DFT results

intermetallic Nb12MoSn3 [Pmmm, No. 47]; r2SCAN+DMFT at 600 K with a fixed double counting; magnetic ions' share of the states at the poorer edge of the gap by DMFT, taken as 0 if there is no gap or a wide band sets it 0.00 %
Fe2S3 (iron sulfide) [Cmc2_1, No. 36]; r2SCAN+rVV10; shear modulus 19 GPa; Young's modulus 46 GPa
SrSnO3(001) [Pnma]/SrTiO3(110) [Pm-3m], coincidence cell 2; r2SCAN+rVV10; work of separation 3.14 J/m²; shortest distance across 1.95 Å; interface dipole 0.142 eV
MnPdNi2 [P4/mmm]; r2SCAN; density of states within about 0.4 eV of the Fermi level 0.646 states/eV per atom; spin polarisation near the Fermi level -43.40 %; largest spin moment on one atom 3.865 μB
Ba6AgS5 (barium silver sulfide) [C2/m, No. 12], (20-1) surface; r2SCAN+rVV10; surface energy 0.68 J/m²
BeSiSb2 [I-42d, No. 122], (101) surface, top layer half a layer of Sb, then Be; r2SCAN+rVV10; outer atoms move out from slab middle (Sb) -0.11 Å
HgAu2GeTe4 [I-42m, No. 121]; SevenNet-0 (machine-learned potential) (remark: without LO-TO splitting); highest zone-center phonon frequency 167 cm⁻¹
intermetallic Ti2CuAl3 [Pm, No. 6]; HSE06; computed band gap 0.00 eV
amorphous 68.6SnO2–18.3In2O3–13GeO2 (mol%); r2SCAN+rVV10 (remark: a learned potential made the glass); mean Born charge (Ge) 3.65 e; mean Born charge (In) 3.39 e; mean Born charge (O) -2.06 e; mean Born charge (Sn) 4.04 e
Mg3Sb2(10-11) [P-3m1]/Rb2S(111) [Fm-3m]; r2SCAN+rVV10; work of separation 0.61 J/m²; shortest distance across 2.40 Å; interface dipole 2.08 eV
BaMnS2O8 [P321, No. 150]; r2SCAN+U and HSE06 (remark: signs depend on the cell's orientation); piezoelectric strain coefficient (d11) -2.1 pC/N; piezoelectric strain coefficient (d14) -2.1 pC/N
IrBiAs (iridium bismuth arsenide) [P2_1/c, No. 14]; r2SCAN with spin–orbit coupling (remark: The undoped crystal's own electrons and holes change the coefficient by 10 μV/K or more up to 10¹⁸ per cm³ at 300 K, up to 10²⁰ at 600 K and up to 10²⁰ at 900 K, and the second set's often at heavier doping and lower temperature too. Those values hang on the gap, and on giving electrons and holes the same relaxation time. r2SCAN usually makes a gap too narrow. HSE06 gives these bands a gap of 0.35 eV); undoped conductivity over relaxation time (best conducting, 300 K) 0.21 ×10¹⁸ per Ω m s; undoped conductivity over relaxation time (best conducting, 600 K) 2.1 ×10¹⁸ per Ω m s; undoped conductivity over relaxation time (best conducting, 900 K) 6.1 ×10¹⁸ per Ω m s; undoped conductivity over relaxation time (second, 300 K) 0.15 ×10¹⁸ per Ω m s; undoped conductivity over relaxation time (second, 600 K) 1.9 ×10¹⁸ per Ω m s; undoped conductivity over relaxation time (second, 900 K) 5.5 ×10¹⁸ per Ω m s